Calculated properties

1. Sn<sub>2</sub>Ge<sub>3</sub> (space group Imm2): optB88-vdW volume of the unit cell 590.4 Å³, number of formula units Z 4
2. ErMo15C8 (space group Cm): r²SCAN conventional cell volume 611.0 Å³, number of formula units Z 2
3. SnBa<sub>2</sub>Ge<sub>3</sub> (space group Fmmm): r²SCAN unit cell volume 1477 Å³, number of formula units Z 8
4. ScSrB<sub>4</sub>C<sub>4</sub> (space group P4/m): PBEsol unit-cell volume 102.2 Å³, number of formula units Z 1
5. TaAlO<sub>4</sub> (space group P-4m2): r²SCAN cell volume (Z = 1) 59.02 Å³
6. In2AlPAs2 (space group P3m1): MS1 unit cell volume 310.2 Å³, number of formula units Z 2
7. GaMg<sub>2</sub>CaN<sub>3</sub> (space group P6<sub>3</sub>/mmc): r²SCAN conventional cell volume 175.8 Å³, number of formula units Z 2
8. MoW<sub>2</sub>NbSe<sub>8</sub> (space group Pmm2): rev-vdW-DF2 cell volume V (12 atoms) 250.7 Å³, volume per atom 20.89 Å³
9. SnRuLa<sub>3</sub> (space group Pm-3m): vdW-DF-cx volume of the unit cell 157.7 Å³, number of formula units Z 1
10. Cd<sub>5</sub>MgHg<sub>2</sub>Te<sub>8</sub> (space group Pm): PBEsol cell volume V 547.3 Å³, number of formula units Z 1, volume per atom 34.21 Å³
11. EuCoO3 (space group Pnma): r²SCAN conventional cell volume 210.8 Å³, number of formula units Z 4
12. TeO<sub>3</sub> (space group R-3c): HSE06 cell volume (hexagonal axes) 276.9 Å³, number of atoms in the cell 24
13. MoS<sub>2</sub> (space group P-6m2): r2SCAN+rVV10 unit cell volume (Z = 1) 59.31 Å³, volume per atom 19.77 Å³
14. CdPbSe<sub>2</sub> (space group R-3m): PBEsol unit-cell volume (hexagonal axes, Z = 3) 303.0 Å³
15. IrPtNi3Al5 (space group P4mm): PBEsol cell volume 125.9 Å³, number of formula units Z 1
16. IrZr<sub>3</sub>S (space group Cmcm): r²SCAN cell volume 395.4 Å³, number of formula units Z 4, volume per atom 19.77 Å³